{"formula": "non-crystalline (Ta2O5)0.587(SrO)0.333(HfO2)0.079", "xc": "r²SCAN", "remark": "a learned potential made the glass", "static dielectric constant": 17.562}